* monoclinic ordered Mg0.2Cd0.8O [C2/m, monoclinic]: r2SCAN meta-GGA r2SCAN electronic dielectric constant 5.17